Calculated properties

Calculations on DyLuO2S [P3m1] with r2SCAN yield a unit cell volume (5 atoms) of 79.25 Å³ and a volume per atom of 15.85 Å³.
With r²SCAN+rVV10, we obtain for HfTaONSe2 [P2_1] a unit cell volume of 187.8 Å³ and a number of atoms in the cell of 12.
With HSE06, we obtain for GeSi5C5Sn [P3m1] a unit cell volume (Z = 1) of 150.1 Å³.
With PBEsol, we obtain for IrRu [I4_1/amd] a unit cell volume (8 atoms) of 109.4 Å³.
With SevenNet-0+D3(BJ) (machine-learned potential), we obtain for CdI2-type SnSe2 a unit cell volume (3 atoms) of 74.67 Å³.
With r2SCAN, we obtain for SrPd3Ga2 [P6/mmm] a unit cell volume (6 atoms) of 110.8 Å³ and a volume per atom of 18.46 Å³.
Calculations on Mg3MnZn2O6 [P3m1] with PBEsol (remark: not the ground state) yield a unit cell volume of 144.7 Å³, a number of atoms in the cell of 12 and a volume per atom of 12.06 Å³.
Calculations on Ta2WMo3C3N3 [P31m] with PBEsol yield a unit cell volume of 122.0 Å³, a number of atoms in the cell of 12 and a volume per atom of 10.16 Å³.
Calculations on Li3Hf9Ni3Pd5PtAl3Sn6 [Cm] with r2SCAN yield a unit cell volume of 1093 Å³ and a number of atoms in the cell of 60.
Calculations on Fe4CoRh [F-43m] with r2SCAN yield a unit cell volume of 300.7 Å³, a number of formula units Z of 4 and a volume per atom of 12.53 Å³.
With r2SCAN, we obtain for La2URu2 [P4/mbm] a unit cell volume of 231.8 Å³ and a number of atoms in the cell of 10.
Calculations on CsMoAsO6 [Pnma] with r2SCAN yield a unit cell volume (Z = 4) of 493.6 Å³.
Calculations on ReTe2 [P6_3/mmc] with rVV10 yield a unit cell volume (Z = 2) of 163.7 Å³.
Calculations on KPd2O3 [R-3m] with MACE-MPA-0 (machine-learned potential) yield a unit cell volume (hexagonal axes) of 628.2 Å³ and a number of atoms in the cell of 36.
Calculations on BaCO3 [R3m] with r2SCAN yield a unit cell volume (hexagonal axes, Z = 3) of 227.6 Å³ and a volume per atom of 15.18 Å³.
Calculations on CaCu2AsP [P3m1] with r2SCAN yield a unit cell volume (5 atoms) of 91.16 Å³ and a volume per atom of 18.23 Å³.